r2SCAN+rVV10 run on monoclinic MgBiRbTe3 (P21/m) finished: energy above hull (E_hull) = 7 meV/atom, atomization energy per atom = 2.94 eV atom⁻¹, crystal density = 5.12 g/cm^3, E_form (SOC) = -0.778 eV atom⁻¹
r²SCAN run on monoclinic Sc3S4 (C2/m), dilute Zr incorporated on the Sc sublattice finished: enthalpy of solution at saturation = 0.17 eV, change in volume on solute incorporation = -1.0 Å³ per solute atom
rSCAN run on tetragonal Na2KCsTe2 (P4mm) finished: CBM effective mass = 0.25 m0
r²SCAN run on triclinic WSr2N3 (P-1) finished: energy above hull (E_hull) = 31 meV/atom, atomization energy per atom = 5.41 eV atom⁻¹, crystal density = 6.42 g/cm^3, E_form (SOC) = -1.079 eV atom⁻¹
r²SCAN run on orthorhombic RuZn3O5 (Pmn21) finished: maximum atomic magnetic moment μ_max = 1.02 μB, net magnetization = 0.00 T, spin polarization ratio at the Fermi energy (absolute value) = 0.00 %
r2SCAN+rVV10 run on monoclinic C10H6N2O4 (C2/c) finished: electron DOS mass mde = 8.7 m0, effective density of states in the conduction band at 300 K = 6.5e+20 cm⁻³, energy separation to the next conduction band = 0.05 eV, effective mass (holes) = 14 m0, mdh* = 12 m0, Nv at 300 K = 1e+21 cm⁻³
r²SCAN run on RhSe (R3m) finished: lightness (L*) = 76, CIELAB a* = 0.00, CIELAB b* (+ yellow, − blue) = -4, CIE 1976 a,b chroma = 4
r2SCAN+rVV10 run on trigonal CdMgSeS (P3m1) finished: principal component of the electric field gradient at the selenium site = -1.88 ×10²¹ V/m², ηQ(Se) = 0.00, principal component of the electric field gradient at the sulfur site = 2.22 ×10²¹ V/m², ηQ(S) = 0.00, abs(CQ) for S = 3.72 MHz, highest nuclear quadrupole resonance frequency of sulfur = 1.86 MHz